We ran GGA-PBEsol on monoclinic Ru2CuAl (P2/m) and found that its unit-cell volume (4 atoms) is 52.33 Å³ and its volume per atom is 13.08 Å³. We ran r2SCAN meta-GGA on rhombohedral TiZn3Ga3 (R-3m) and found that its conventional cell volume (hexagonal axes, 21 atoms) is 345.7 Å³. We ran GGA-PBE on monoclinic Ga2Al3Sb5 (Cm) and found that its cell volume V is 603.2 Å³ and its number of formula units Z is 2. When tetragonal HoCo2P2 (I4/mmm) is calculated with r2SCAN meta-GGA, the cell volume V (Z = 2) is 135.3 Å³ and the volume per atom is 13.53 Å³. We ran GGA-PBEsol on B2AsSb (R3m) and found that its volume of the unit cell (hexagonal axes) is 376.5 Å³ and its number of formula units Z is 6. When NiRhF7 (C2/m) is calculated with r2SCAN+U, the volume of the conventional unit cell (Z = 4) is 537.8 Å³. We ran r2SCAN+rVV10 on trigonal Gd2SiAt2 (P-3m1) and found that its conventional cell volume (5 atoms) is 172.6 Å³ and its volume per atom is 34.52 Å³. When monoclinic Ag2CdSiSe2Te2 (Pm) is calculated with GGA-PBEsol, the unit cell volume is 442.2 Å³, the number of atoms in the cell is 16 and the volume per atom is 27.64 Å³. When tetragonal NbAu3 (P4/nmm) is calculated with MACE-MPA-0 (machine-learned potential), the conventional cell volume (8 atoms) is 145.7 Å³ and the volume per atom is 18.21 Å³. When orthorhombic Sn2Se2S (Cmc21) is calculated with r2SCAN+rVV10, the unit cell volume is 497.4 Å³, the number of atoms in the cell is 20 and the volume per atom is 24.87 Å³. We ran MACE-MPA-0 (machine-learned potential) on tetragonal Ni4Cu3Zn (I4/mmm) and found that its cell volume is 185.7 Å³ and its number of formula units Z is 2. We ran HSE06 hybrid DFT on rhombohedral Cd2HfTiO6 (R3) and found that its unit-cell volume (hexagonal axes) is 374.6 Å³, its number of formula units Z is 3 and its volume per atom is 12.49 Å³.